First-principles data

r2SCAN+rVV10 predicts that Ba5Au2O2 (C2/m) has an imaginary dielectric function ε2 (interband only) at 0.5 eV of 37, an imaginary dielectric function ε2 (interband only) at 0.75 eV of 26, an imaginary dielectric function ε2 (interband only) at 1 eV of 16, an imaginary dielectric function ε2 (interband only) at 1.25 eV of 13, an imaginary dielectric function ε2 (interband only) at 1.5 eV of 9.9 and an imaginary dielectric function ε2 (interband only) at 2 eV of 4.9. r²SCAN predicts that Ca2Au2In3Al (Cm) has an imaginary dielectric function ε2 (interband only) at 0.5 eV of 38, an imaginary dielectric function ε2 (interband only) at 0.75 eV of 34, an imaginary dielectric function ε2 (interband only) at 1 eV of 26, an imaginary dielectric function ε2 (interband only) at 1.25 eV of 25, an imaginary dielectric function ε2 (interband only) at 1.5 eV of 26 and an imaginary dielectric function ε2 (interband only) at 2 eV of 22. r²SCAN predicts that Cu12Zn3Si (P4/mmm) has an imaginary dielectric function ε2 (interband only) at 3 eV of 8.4 and an imaginary dielectric function ε2 (interband only) at 5 eV of 6.5. r²SCAN gives MnNiSb2 (P-3m1) an imaginary dielectric function ε2 (interband only) at 0.5 eV of 95, an imaginary dielectric function ε2 (interband only) at 0.75 eV of 51, an imaginary dielectric function ε2 (interband only) at 1 eV of 34, an imaginary dielectric function ε2 (interband only) at 1.25 eV of 27, an imaginary dielectric function ε2 (interband only) at 1.5 eV of 27 and an imaginary dielectric function ε2 (interband only) at 2 eV of 20. r²SCAN gives Ti8PtAu3 (P4/mmm) an imaginary dielectric function ε2 (interband only) at 3 eV of 11 and an imaginary dielectric function ε2 (interband only) at 5 eV of 8.6. r²SCAN predicts that YMg3Ag2 (P6/mmm) has an imaginary dielectric function ε2 (interband only) at 3 eV of 6.0 and an imaginary dielectric function ε2 (interband only) at 5 eV of 4.2. r²SCAN predicts that Ca2IrCu2 (C2/c) has an imaginary dielectric function ε2 (interband only) at 0.5 eV of 51, an imaginary dielectric function ε2 (interband only) at 0.75 eV of 38, an imaginary dielectric function ε2 (interband only) at 1 eV of 29, an imaginary dielectric function ε2 (interband only) at 1.25 eV of 23, an imaginary dielectric function ε2 (interband only) at 1.5 eV of 19 and an imaginary dielectric function ε2 (interband only) at 2 eV of 17. r²SCAN predicts that Mg2Ag3Ga (Cmmm) has an imaginary dielectric function ε2 (interband only) at 3 eV of 9.9 and an imaginary dielectric function ε2 (interband only) at 5 eV of 2.1.